compound  space group  system  theory  remark  result  experimental value
ScNi5  P6/mmm, no. 191  -  DFT-r2SCAN  -  formation energy -0.26 eV atom⁻¹  -
HfWMoC3  P3m1, no. 156  -  DFT-r2SCAN  -  formation energy -0.30 eV atom⁻¹  -
Pr4As3  I-43d, no. 220  -  DFT-r2SCAN  -  atomic volume 26.9 Å³/atom  -
Au2Al6Si  P-62m, no. 189  -  DFT-PBEsol  -  formation energy -0.15 eV atom⁻¹  -
Ag2CuAsS4  I-4, no. 82  -  DFT-r2SCAN  -  atomic volume 21.0 Å³/atom  -
BaSnS2  P21/c, no. 14  -  DD-r²SCANH with spin-orbit coupling  -  calculated energy band gap 2.91 eV  band gap 2.4 eV (monoclinic)
ScGa(CN2)3  P-6c2, no. 188  -  r²SCAN, of the electrons alone, at long wavelengths  -  refractive index 2.024; optical birefringence 0.758  -
CsRb(N3)Br  P4/nmm, no. 129  -  DFT-HSE06  -  calculated energy band gap 5.41 eV  -
SbNS2Cl6  Immm, no. 71  -  rev-vdW-DF2  -  net spin moment 0.00 Bohr magnetons per atom  -
LiPN2  I-42d  at 5 GPa  DFT-PBEsol  without LO-TO splitting  highest Γ-point phonon frequency 1053 cm⁻¹  -
Ag2MnWO6  Fm-3m  -  DFT-r2SCAN  -  mass density 8.33 g/cm^3; energy relative to competing phases 109 meV per atom; cohesive energy (E_coh) 4.88 eV atom⁻¹  -
AlB2-type LuB2  P6/mmm, no. 191  no spin  DFT-r2SCAN  -  mass density 9.79 g/cm^3; cohesive energy (E_coh) 6.34 eV atom⁻¹; DOS(EF) 0.263 per eV per atom  LuB2 (hexagonal, P6/mmm): density 9.76 g/cm³
InAlN2  R3m, no. 160  +3% biaxial strain in the (0001) plane, other dimensions held  DFT-PBE  -  me* 0.11 m_0  -
LuTeI  P3m1, no. 156  -  r²SCAN+rVV10  -  static dielectric constant ε0 10.2  -
NbMo2Pt  P42/mmc, no. 131  -  DFT-r2SCAN  -  mean density of states in a window of roughly ±0.2 eV centred on EF 1.155 states/eV per atom  -
BaIn2Ga2  I4/mmm, no. 139  -  DFT-PBEsol  -  mass density 6.71 g/cm^3; DOS(EF) 0.20 per eV per atom  -
β-ZrI2  -  -  r²SCAN+rVV10  -  formation energy -1.05 eV atom⁻¹  ZrI2 (phase not stated): formation enthalpy -259 kJ/mol (298 K)
In5Sn3  Cmcm, no. 63  -  DFT-r2SCAN  -  DOS(EF) 0.29 per eV per atom  -
KCu3Se2  C2/m, no. 12  -  DD-r²SCANH with spin-orbit coupling  -  lowest direct band-to-band transition energy minus band gap in DD-r2SCANH 0.02 eV  -
rutile GeO2  -  -  DFT-r2SCAN  -  calculated minimum direct energy gap 2.282 eV  band gap 4.68 eV (rutile)
MgMnSi2O6  C2/c, no. 15  -  r²SCAN+U  -  calculated minimum direct band gap 3.83 eV  -
BaRu2O7  C2  -  r²SCAN+rVV10  -  max. AM spin splitting 0.21 eV; mean altermagnetic band splitting 0.068 eV; energy gain of the most stable altermagnetic configuration over the lowest non-altermagnetic one 1.5 meV per magnetic atom  -
Ni2PCl  P-4m2, no. 115  -  MACE-MPA-0 (machine-learned potential)  -  atomic volume 16.6 Å³/atom  -
AgNiAsCl  R3m  +1.5% biaxial strain in the (0001) plane, other dimensions held  vdW-DF-cx  -  mean density of states in a window of roughly ±0.2 eV centred on EF 0.715 states/eV per atom; average electron speed at the Fermi level 2.653 10⁵ m/s; total energy per atom referenced to zero strain 3.713 meV per atom; half-trace of the in-plane stress tensor (compression negative) 1.889 GPa  -